Computed values

Compound	Space group	Method	Result
Sc4C2Bi	R-3m	DFT (r2SCAN)	mean Bader basin volume (Sc) 14.4 Å³; mean Bader basin volume (C) 19.3 Å³; mean Bader basin volume (Bi) 33.6 Å³
Ti2WSn	P4/mmm	DFT (r2SCAN)	shear modulus 87.6 GPa; Young's modulus 223 GPa; Poisson ratio 0.28; density 9.70 g/cm³; hydrostatic bulk modulus 166 GPa; universal anisotropy index 0.89